DFT results

Formula	Space group	Theory	Result
Li2InRhO4	P2/m	r²SCAN	mean Bader basin volume (Li) 3.2 Å³; mean Bader basin volume (In) 11.1 Å³; mean Bader basin volume (Rh) 12.0 Å³; mean Bader basin volume (O) 12.8 Å³
Cs₂HgGeTe₄	No. 121	r2SCAN+rVV10	mean Bader basin volume (Cs) 35.5 Å³; mean Bader basin volume (Hg) 29.1 Å³; mean Bader basin volume (Ge) 20.4 Å³; mean Bader basin volume (Te) 45.5 Å³
Y₅Ir₄In	No. 123	r²SCAN	mean Bader basin volume (Y) 14.5 Å³; mean Bader basin volume (Ir) 26.8 Å³; mean Bader basin volume (In) 33.8 Å³
Sc₆IrZn₃	No. 11	r²SCAN	mean Bader basin volume (Sc) 12.8 Å³; mean Bader basin volume (Ir) 33.3 Å³; mean Bader basin volume (Zn) 27.3 Å³
Sr₆Ag₂N	No. 14	r²SCAN	mean Bader basin volume (Sr) 27.7 Å³; mean Bader basin volume (Ag) 64.0 Å³; mean Bader basin volume (N) 22.6 Å³
TiMnGe	No. 189	r²SCAN	mean Bader basin volume (Ti) 11.2 Å³; mean Bader basin volume (Mn) 13.7 Å³; mean Bader basin volume (Ge) 20.8 Å³
C6H8F5NS	P-1	r2SCAN+rVV10	mean Bader basin volume (C) 10.2 Å³; mean Bader basin volume (H) 5.5 Å³; mean Bader basin volume (N) 14.2 Å³; mean Bader basin volume (S) 8.9 Å³; mean Bader basin volume (F) 15.1 Å³
HfTi₂Ni₄As₄	No. 6	r²SCAN	mean Bader basin volume (Hf) 13.2 Å³; mean Bader basin volume (Ti) 10.3 Å³; mean Bader basin volume (Ni) 12.7 Å³; mean Bader basin volume (As) 20.1 Å³
palladium sulfate (PdSO₄)	No. 9	r2SCAN+rVV10	mean Bader basin volume (Pd) 18.8 Å³; mean Bader basin volume (S) 3.6 Å³; mean Bader basin volume (O) 14.4 Å³
beta-oxalic acid	-	r2SCAN+rVV10	mean Bader basin volume (C) 4.2 Å³; mean Bader basin volume (H) 1.3 Å³; mean Bader basin volume (O) 15.1 Å³
lithium ditellurite (Li₂Te₂O₅)	No. 56	r²SCAN	mean Bader basin volume (Li) 3.1 Å³; mean Bader basin volume (Te) 19.7 Å³; mean Bader basin volume (O) 16.8 Å³
Sc₂Pt₉Ag	No. 123	r²SCAN	mean Bader basin volume (Sc) 9.0 Å³; mean Bader basin volume (Pt) 17.4 Å³; mean Bader basin volume (Ag) 13.7 Å³
BaSbSe3	P21/c	r2SCAN+rVV10	mean Bader basin volume (Ba) 28.5 Å³; mean Bader basin volume (Sb) 22.7 Å³; mean Bader basin volume (Se) 33.5 Å³
Ta6VMo	I4/mmm	r²SCAN	mean Bader basin volume (Ta) 17.8 Å³; mean Bader basin volume (V) 12.5 Å³; mean Bader basin volume (Mo) 18.9 Å³
Sr₃InGaSn₂	No. 44	r²SCAN	mean Bader basin volume (Sr) 22.6 Å³; mean Bader basin volume (In) 34.6 Å³; mean Bader basin volume (Ga) 29.6 Å³; mean Bader basin volume (Sn) 47.9 Å³
YMg2Rh2	P4/mbm	r²SCAN	mean Bader basin volume (Y) 17.0 Å³; mean Bader basin volume (Mg) 5.8 Å³; mean Bader basin volume (Rh) 30.5 Å³
SnNb4Se8	C2/m	r2SCAN+rVV10	mean Bader basin volume (Sn) 23.7 Å³; mean Bader basin volume (Nb) 14.3 Å³; mean Bader basin volume (Se) 26.4 Å³
nickel pyrovanadate (Ni₂V₂O₇)	No. 14	r2SCAN+U	mean Bader basin volume (Ni) 8.6 Å³; mean Bader basin volume (V) 7.5 Å³; mean Bader basin volume (O) 13.2 Å³
C₅H₉DyN₂O₈	No. 20	r2SCAN+rVV10	mean Bader basin volume (N) 17.4 Å³; mean Bader basin volume (H) 4.6 Å³; mean Bader basin volume (Dy) 12.9 Å³; mean Bader basin volume (C) 6.4 Å³; mean Bader basin volume (O) 15.3 Å³
Ta₃Ga₂C	No. 213	r²SCAN	mean Bader basin volume (Ta) 14.7 Å³; mean Bader basin volume (Ga) 15.8 Å³; mean Bader basin volume (C) 11.0 Å³
Na₃BiCd₂O₆	No. 12	r²SCAN	mean Bader basin volume (Na) 8.2 Å³; mean Bader basin volume (Bi) 12.7 Å³; mean Bader basin volume (Cd) 14.6 Å³; mean Bader basin volume (O) 15.0 Å³
SmTl	P4/mmm	r²SCAN	mean Bader basin volume (Sm) 22.1 Å³; mean Bader basin volume (Tl) 34.1 Å³
TiWB₃	No. 63	r²SCAN	mean Bader basin volume (Ti) 8.2 Å³; mean Bader basin volume (W) 13.0 Å³; mean Bader basin volume (B) 8.3 Å³
Cr₃CP	No. 63	r²SCAN	mean Bader basin volume (Cr) 9.7 Å³; mean Bader basin volume (C) 10.5 Å³; mean Bader basin volume (P) 16.8 Å³